Formula; Space group; System; Theory; Remark; Result
tetragonal AgCuIn2S4 (silver copper indium sulfide); I-42m; -; r2SCAN; -; "elastic constant (C11) 85.1 GPa; elastic constant (C12) 62.4 GPa; elastic constant (C13) 58.1 GPa; elastic constant (C33) 80.8 GPa; elastic constant (C44) 29.0 GPa; elastic constant (C66) 32.5 GPa"
orthorhombic ScRuB2 (scandium ruthenium boride); Pnma; -; r2SCAN; -; "plasma frequency 1.98 eV; rms Fermi velocity 1.84 ×10⁵ m/s; resistivity times mean free path 25.2 ×10⁻¹⁶ Ω m²; lowest plasma frequency 1.82 eV; highest plasma frequency 2.07 eV; resistivity times mean free path along best axis 23.7 ×10⁻¹⁶ Ω m²"
trigonal Mg4Nb2O9 (magnesium niobium oxide); P-3c1; -; HSE06; without LO-TO splitting; highest zone-center phonon 825 cm-1
Li2Sr4Si4ON8; P4/mnc; -; r2SCAN; -; volume 12.7 Å³/atom
CsBeCrSe3; Cmcm; at 300 K; r2SCAN+rVV10; -; "cubic forces at classical thermal displacements percent of harmonic 20; four phonon percent of heat carrying phonons scattering 11; tunnelling percent of conductivity 2"
chalcopyrite AgGaS2; I-42d; Co on Ga's site; r2SCAN with HSE06 band edges; -; "transition level above valence band (0/-1) 0.89 eV; transition level below conduction band (0/-1) 1.36 eV"
tetragonal intermetallic Mo5Cr4; I4/mmm; -; LDA; -; "shear modulus 124 GPa; Young's modulus 326 GPa"
tetragonal Mo2N(101) deposited on monoclinic ScAl3N4(010) [wurtzite (11-20)]; -; -; r2SCAN+rVV10; -; "shortest distance across 1.98 Å; interface dipole 0.444 eV"
cubic intermetallic MgTiPtZn; F-43m; -; PBEsol; -; "lowest optical phonon at the zone centre (negative if imaginary) 103.8 cm⁻¹; electron-phonon coupling constant λ 0.447; electrons' mean free path at 300 K 10.67 nm"
monoclinic As4SeS3Br4; Cm; -; rVV10; -; "hole mass (harmonic mean over directions) 1.530 m_e; shear modulus (Hill average) 9.46 GPa; Young's modulus (Hill average) 25.02 GPa; highest zone-centre vibration of the computed cell 302.1 cm⁻¹; Poisson's ratio (Hill average) 0.323"
TlIn2GaSe4; I222; -; r2SCAN; -; magnetic moment 0.00 μB/atom
benitoite-type BaSi4O9; -; -; r2SCAN; -; "mean linear thermal expansion (100 K) 1.0 ppm/K; mean linear thermal expansion (200 K) 2.1 ppm/K; mean linear thermal expansion (300 K) 3.0 ppm/K; mean linear thermal expansion (400 K) 3.7 ppm/K; mean linear thermal expansion (500 K) 4.1 ppm/K; mean linear thermal expansion (700 K) 4.6 ppm/K"
monoclinic Sn5Se7 (tin selenide); C2/m; at 300 K; r2SCAN+rVV10; -; "lattice thermal conductivity 0.97 W/(m K); isotopically pure lattice thermal conductivity 0.98 W/(m K); lattice thermal conductivity in 100 nm grains 0.84 W/(m K); lattice thermal diffusivity 0.64 mm²/s; isochoric heat capacity 1.51 MJ/(m³ K); heat capacity weighted anharmonic linewidth percent of frequency 3.7"
orthorhombic La3Pt2Cu2Ge4 (lanthanum platinum copper germanide); Immm; -; r2SCAN; -; "electrons per atom (filled shells, Cu 3d) 9.7; band centre from the Fermi level (filled shells, Cu 3d) -3.36 eV; electrons per atom (filled shells, Ge 4s) 1.4; band centre from the Fermi level (filled shells, Ge 4s) -8.90 eV; electrons per atom (filled shells, Ge 4p) 3.0; band centre from the Fermi level (filled shells, Ge 4p) -2.95 eV"
TlAtBr2; R-3m; -; r2SCAN + SOC; -; "valence spin splitting 0.00 meV; valence spin splitting coefficient α 0.00 eV Å; conduction spin splitting 0.00 meV; conduction spin splitting coefficient α 0.00 eV Å"
hexagonal Hf2S (hafnium sulfide); P6_3/mmc; -; r2SCAN; without LO-TO splitting; highest zone-center phonon 317 cm-1